Within DFT-PBEsol, a neutral Ru vacancy in MoRu4Al3 (P4/mmm) (32-atom cell) is found to have a DOS within ~0.4 eV of EF of 0.462 states/eV per atom. orthorhombic Al₂HfO₅ (Cmcm) was studied in DFT-r2SCAN, where its formation energy from the elements equals -3.4 eV atom⁻¹.